Simulation summary

1. trigonal AcMgPuO6 (P312, #149): r2SCAN cell volume 135.3 Å³, number of formula units Z 1
2. hexagonal CeCo3P2 (P6/mmm, #191): r2SCAN cell volume 82.20 Å³, number of atoms in the cell 6
3. K2NiF4-type Rb2MgF4: MACE-MPA-0 (machine-learned potential) cell volume (14 atoms) 239.0 Å³, volume per atom 17.07 Å³
4. orthorhombic Mg5TiAl2 (C222, #21): r2SCAN cell volume 316.6 Å³, number of atoms in the cell 16
5. trigonal Sn2GeSeTe2 (P3m1, #156): PBE cell volume (6 atoms) 178.0 Å³, volume per atom 29.67 Å³
6. ZrSe2 (Fm-3m): MACE-MPA-0 (machine-learned potential) cell volume 286.0 Å³, number of atoms in the cell 12, volume per atom 23.83 Å³
7. SrCa3SiGe (Pm): HSE06 cell volume 352.6 Å³, number of formula units Z 2
8. trigonal In4Se3S (P3m1, #156): PET-MAD-S 1.6+D3(BJ) (machine-learned potential) cell volume 229.0 Å³, number of formula units Z 1
9. orthorhombic ScHf3N (Pmn21, #31): PBEsol cell volume (Z = 2) 181.3 Å³
10. In7GaSb24S48 (Cm): HSE06+D3 cell volume 3883 Å³, number of atoms in the cell 160
11. CaMnTe2 (P-4m2): r2SCAN cell volume (4 atoms) 149.6 Å³
12. rhombohedral TaMoCo3Cu (R3m, #160): PBEsol cell volume (hexagonal axes, Z = 3) 218.4 Å³